DFT results

Ag4SBr2 in P21/m; r2SCAN+rVV10; in-plane conduction-band effective mass 0.37 m₀; m*_DOS (electrons) 0.43 m₀; 300 K effective density of conduction-band states NC 7.1e+18 cm⁻³; energy separation to the next conduction band 0.69 eV; effective hole mass 1.6 m₀; mh* (∥ layers) 1.1 m₀
aluminium monosulfide (AlS) in C2/m; r2SCAN+rVV10; in-plane conduction-band effective mass 0.63 m₀; m*_DOS (electrons) 2.3 m₀; 300 K effective density of conduction-band states NC 8.8e+19 cm⁻³; energy separation to the next conduction band 1.06 eV; effective hole mass 0.55 m₀; mh* (∥ layers) 0.40 m₀
YGaF6 in C2/m; r2SCAN+rVV10; in-plane conduction-band effective mass 0.61 m₀; m*_DOS (electrons) 0.61 m₀; 300 K effective density of conduction-band states NC 1.2e+19 cm⁻³; energy separation to the next conduction band 1.73 eV; effective hole mass 2.8 m₀; mh* (∥ layers) 12 m₀
LaBi3O4Br4 in Amm2; r2SCAN+rVV10; in-plane conduction-band effective mass 0.28 m₀; m*_DOS (electrons) 0.33 m₀; 300 K effective density of conduction-band states NC 4.8e+18 cm⁻³; energy separation to the next conduction band 1.58 eV; effective hole mass 2.0 m₀; mh* (∥ layers) 1.6 m₀
Mn2VBr6 in C2/m; r2SCAN+U+rVV10; in-plane conduction-band effective mass 1.3 m₀; m*_DOS (electrons) 4.5 m₀; 300 K effective density of conduction-band states NC 2.4e+20 cm⁻³; energy of the next same-spin conduction band above the lowest conduction band 0.15 eV; effective hole mass 7.4 m₀; mh* (∥ layers) 5.0 m₀
CuGaF6 in C2/m; r2SCAN+rVV10; in-plane conduction-band effective mass 12 m₀; m*_DOS (electrons) 17 m₀; 300 K effective density of conduction-band states NC 1.7e+21 cm⁻³; energy of the next same-spin conduction band above the lowest conduction band 0.02 eV; effective hole mass 20 m₀; mh* (∥ layers) 42 m₀
MoOF in C2/m; r2SCAN+U+rVV10; in-plane conduction-band effective mass 2.4 m₀; m*_DOS (electrons) 9.7 m₀; 300 K effective density of conduction-band states NC 7.5e+20 cm⁻³; energy of the next same-spin conduction band above the lowest conduction band 0.00 eV; effective hole mass 5.0 m₀; mh* (∥ layers) 3.4 m₀
Ga2AlTe3 in C2/m; r2SCAN+rVV10; in-plane conduction-band effective mass 0.29 m₀; m*_DOS (electrons) 0.85 m₀; 300 K effective density of conduction-band states NC 2e+19 cm⁻³; energy separation to the next conduction band 0.03 eV; effective hole mass 0.60 m₀; mh* (∥ layers) 0.95 m₀
C14H14CoN8O2 in P21/c; r2SCAN+rVV10; in-plane conduction-band effective mass 4.9 m₀; m*_DOS (electrons) 6.1 m₀; 300 K effective density of conduction-band states NC 3.7e+20 cm⁻³; energy of the next same-spin conduction band above the lowest conduction band 0.18 eV; effective hole mass 2.9 m₀; mh* (∥ layers) 2.0 m₀
AgPH2Se2 in C2/m; r2SCAN+rVV10; in-plane conduction-band effective mass 0.44 m₀; m*_DOS (electrons) 0.81 m₀; 300 K effective density of conduction-band states NC 1.8e+19 cm⁻³; energy separation to the next conduction band 0.76 eV; effective hole mass 0.87 m₀; mh* (∥ layers) 0.71 m₀
YPSe2S2 in P-1; r2SCAN+rVV10; in-plane conduction-band effective mass 0.63 m₀; m*_DOS (electrons) 1.7 m₀; 300 K effective density of conduction-band states NC 5.3e+19 cm⁻³; energy separation to the next conduction band 0.63 eV; effective hole mass 3.2 m₀; mh* (∥ layers) 3.1 m₀
NbS2BrCl in P-1; r2SCAN+rVV10; in-plane conduction-band effective mass 1.1 m₀; m*_DOS (electrons) 2.6 m₀; 300 K effective density of conduction-band states NC 1.1e+20 cm⁻³; energy separation to the next conduction band 0.43 eV; effective hole mass 2.5 m₀; mh* (∥ layers) 4.1 m₀
LuBi3O4Cl4 in Amm2; r2SCAN+rVV10; in-plane conduction-band effective mass 0.31 m₀; m*_DOS (electrons) 0.35 m₀; 300 K effective density of conduction-band states NC 5.3e+18 cm⁻³; energy separation to the next conduction band 1.03 eV; effective hole mass 1.3 m₀; mh* (∥ layers) 0.90 m₀
ferrous thiocyanate (Fe(SCN)2) in C2/m; r2SCAN+rVV10; in-plane conduction-band effective mass 2.5 m₀; m*_DOS (electrons) 8.1 m₀; 300 K effective density of conduction-band states NC 5.8e+20 cm⁻³; energy of the next same-spin conduction band above the lowest conduction band 0.17 eV; effective hole mass 8.7 m₀; mh* (∥ layers) 6.3 m₀
FeTaTe2 in Cm; r2SCAN+rVV10; in-plane conduction-band effective mass 1.1 m₀; m*_DOS (electrons) 2.8 m₀; 300 K effective density of conduction-band states NC 1.1e+20 cm⁻³; energy of the next same-spin conduction band above the lowest conduction band 0.53 eV; effective hole mass 1.3 m₀; mh* (∥ layers) 1.0 m₀
CaCdCl4 in P2/m; r2SCAN+rVV10; in-plane conduction-band effective mass 0.43 m₀; m*_DOS (electrons) 0.50 m₀; 300 K effective density of conduction-band states NC 8.8e+18 cm⁻³; energy separation to the next conduction band 1.63 eV; effective hole mass 3.7 m₀; mh* (∥ layers) 6.5 m₀
Sr(H2SO4)(HSO4)2 in P-1; r2SCAN+rVV10; in-plane conduction-band effective mass 0.55 m₀; m*_DOS (electrons) 0.55 m₀; 300 K effective density of conduction-band states NC 1e+19 cm⁻³; energy separation to the next conduction band 1.35 eV; mh* (∥ layers) 37 m₀; hole DOS mass mdh 18 m₀
Sc(SH)S in Cmc21; r2SCAN+rVV10; in-plane conduction-band effective mass 0.87 m₀; m*_DOS (electrons) 1.7 m₀; 300 K effective density of conduction-band states NC 5.5e+19 cm⁻³; energy separation to the next conduction band 0.16 eV; effective hole mass 0.59 m₀; mh* (∥ layers) 0.41 m₀
Rh2Se2BrCl in Cm; r2SCAN+rVV10; in-plane conduction-band effective mass 0.45 m₀; m*_DOS (electrons) 1.0 m₀; 300 K effective density of conduction-band states NC 2.6e+19 cm⁻³; energy separation to the next conduction band 0.40 eV; effective hole mass 1.4 m₀; mh* (∥ layers) 1.5 m₀
scandium(III) bromide (ScBr3) in C2/m; r2SCAN+rVV10; in-plane conduction-band effective mass 1.7 m₀; m*_DOS (electrons) 2.2 m₀; 300 K effective density of conduction-band states NC 8.2e+19 cm⁻³; energy separation to the next conduction band 0.03 eV; effective hole mass 1.6 m₀; mh* (∥ layers) 2.7 m₀
NaVBr4 in P-1; r2SCAN+U+rVV10; in-plane conduction-band effective mass 8.0 m₀; m*_DOS (electrons) 6.5 m₀; 300 K effective density of conduction-band states NC 4.2e+20 cm⁻³; energy of the next same-spin conduction band above the lowest conduction band 0.98 eV; separation between Ec↑ and Ec↓ 1.30 eV; effective hole mass 3.0 m₀
tin(II) oxide (SnO) in Pca21; r2SCAN+rVV10; in-plane conduction-band effective mass 0.50 m₀; m*_DOS (electrons) 1.4 m₀; 300 K effective density of conduction-band states NC 4.2e+19 cm⁻³; energy separation to the next conduction band 0.00 eV; effective hole mass 0.95 m₀; mh* (∥ layers) 1.3 m₀
C2H5ClZn in Pbca; r2SCAN+rVV10; in-plane conduction-band effective mass 0.95 m₀; m*_DOS (electrons) 0.97 m₀; 300 K effective density of conduction-band states NC 2.4e+19 cm⁻³; energy separation to the next conduction band 0.00 eV; effective hole mass 9.0 m₀; mh* (∥ layers) 15 m₀
Tl2ReBr6 in P-1; r2SCAN+rVV10; in-plane conduction-band effective mass 1.4 m₀; m*_DOS (electrons) 3.7 m₀; 300 K effective density of conduction-band states NC 1.8e+20 cm⁻³; energy of the next same-spin conduction band above the lowest conduction band 0.03 eV; effective hole mass 3.2 m₀; mh* (∥ layers) 2.3 m₀